Computed values

Hf3NbC2Si2 (P3m1) by OFR2 → electronic DOS in a window of about ±0.4 eV centered on the Fermi energy 0.407 states/eV per atom
Cu$_3$AsS$_4$ (I$\bar{4}$2m), Sb$_{S}$, 1 in 16 by PBEsol → electronic DOS in a window of about ±0.4 eV centered on the Fermi energy 0.327 states/eV per atom
nickel bismuth antimonide Ni$_6$BiSb (Cmmm) by LDA → electronic DOS in a window of about ±0.4 eV centered on the Fermi energy 0.836 states/eV per atom
scandium manganese aluminum silicide Sc$_3$MnAl$_3$Si$_2$ (P31m) by LDA (remark: not the ground state) → electronic DOS in a window of about ±0.4 eV centered on the Fermi energy 0.571 states/eV per atom, near-E$_F$ spin polarization -44.63 %, largest atomic spin magnetic moment 1.437 μB
Y$_2$CSe (P6$_3$/mmc), Si$_{C}$, 1 in 8 by PBEsol → electronic DOS in a window of about ±0.4 eV centered on the Fermi energy 0.177 states/eV per atom
tungsten germanide W$_3$Ge (Pm$\bar{3}$n), neutral C$_{i}$, 32-atom cell by vdW-DF2 → electronic DOS in a window of about ±0.4 eV centered on the Fermi energy 0.493 states/eV per atom
ZrNbW4 (F-43m) by SCAN → electronic DOS in a window of about ±0.4 eV centered on the Fermi energy 0.562 states/eV per atom
Ag-Ga-Al compound AgGa$_2$Al$_5$ (C2/m), neutral Ag$_{Al}$ (site 4 of 4), 32-atom cell by LDA → electronic DOS in a window of about ±0.4 eV centered on the Fermi energy 0.357 states/eV per atom
scandium zirconium tin carbide ScZrSnC (P$\bar{3}$m1), Nb$_{Sc}$, 1 in 8 by PBEsol (remark: doubtful: the average over energy may be far from the value at the Fermi level itself, and can even change the other way) → electronic DOS in a window of about ±0.4 eV centered on the Fermi energy 0.405 states/eV per atom
strontium platinum carbide SrPt$_3$C (P4mm) by revTPSS → electronic DOS in a window of about ±0.4 eV centered on the Fermi energy 0.218 states/eV per atom
BaTiRhP2 (F222) by r2SCAN → electronic DOS in a window of about ±0.4 eV centered on the Fermi energy 0.430 states/eV per atom
Ga$_2$AlNAs$_2$ (Cm) by r²SCAN+D4 → electronic DOS in a window of about ±0.4 eV centered on the Fermi energy 0.026 states/eV per atom
Ti-Cr-Rh compound Ti$_2$CrRh (P4/mmm) by r2SCAN → electronic DOS in a window of about ±0.4 eV centered on the Fermi energy 0.782 states/eV per atom
barium palladium gold germanide Ba$_2$Pd$_4$AuGe$_3$ (P$\bar{4}$m2), neutral Va$_{Ge}$ (4-fold site), 30-atom cell by r2SCAN → electronic DOS in a window of about ±0.4 eV centered on the Fermi energy 0.448 states/eV per atom
Hf$_2$TaNbSiGe (C2/c) by PBEsol (remark: doubtful: it relaxed to a cell whose proportions differ from the given one's by over 8%) → electronic DOS in a window of about ±0.4 eV centered on the Fermi energy 0.484 states/eV per atom, ω$_{max}$(Γ) of the simulation cell 363.3 cm⁻¹, mixing enthalpy with respect to Immm Hf$_2$TaNbGe$_2$ and Immm Hf$_2$TaNbSi$_2$ 0.33 meV per atom
Au-Ag-Zn-Al compound Au$_4$AgZn$_2$Al (R$\bar{3}$m), neutral Al$_{Ag}$, 32-atom cell by HSE06 → electronic DOS in a window of about ±0.4 eV centered on the Fermi energy 0.215 states/eV per atom